delafossite copper indium oxide (CuInO2) in R-3m; r²SCAN; vibrational entropy S_vib at T = 50 K 10.0 J/(mol K); vibrational entropy S_vib at T = 100 K 30.0 J/(mol K); vibrational entropy S_vib at T = 200 K 66.4 J/(mol K); vibrational entropy S_vib at T = 298 K 95.6 J/(mol K); vibrational entropy S_vib at T = 600 K 157.2 J/(mol K); vibrational entropy S_vib at T = 1000 K 206.4 J/(mol K)